First-principles data

KBiWMoO8 (C2) by r2SCAN+rVV10 → total magnetic moment per formula unit 0.00 μB
Ir<sub>3</sub>GeTe (No. 129) by r2SCAN+rVV10 → total spin moment per formula unit 0.00 μB
Li2CrI4 (C2/m) by r2SCAN → net magnetic moment 0.00 μB per formula unit
In4Pt4Dy (P63/mmc) by r2SCAN (remark: 4f moments left out) → magnetic moment 0.00 μB/formula unit
KMn2F6 (Fd-3m) by PBE → total spin moment per formula unit 9.0 μB
Heusler Co<sub>2</sub>FeGe (No. 225) by r2SCAN → magnetic moment 6.0 μB/formula unit
Ni2P (P-62m) by LAK → magnetic moment 0.00 μB per formula unit
Mo<sub>2</sub>Mn<sub>3</sub>Si (No. 166) by WC (remark: other calculations of this phase find no net moment) → total magnetic moment 4.19 μB per formula unit
InCo (Pm-3m) by PBEsol → total magnetic moment per formula unit 0.34 μB
Hf<sub>4</sub>TiSi<sub>3</sub>O<sub>16</sub> (No. 8) by r2SCAN+rVV10 → net moment 0.00 μB/formula unit
FeAlNbO<sub>6</sub> (No. 1) by r2SCAN+U → magnetic moment 4.00 μB/formula unit
LaPaS<sub>4</sub> (No. 166) by r2SCAN → magnetic moment per formula unit 0.00 μB
Hg<sub>2</sub>GaTe<sub>3</sub>I (No. 1) by r2SCAN+rVV10 → total spin moment per formula unit 0.00 μB
BaClF<sub>5</sub> (No. 140) by r2SCAN → total magnetic moment per formula unit 0.00 μB
Rb2TlAlF6 (F-43m) by HSE06 → total magnetic moment per formula unit 0.00 μB
γ-GaSe (No. 160) by HSE06+D3 → total magnetic moment per formula unit 0.00 μB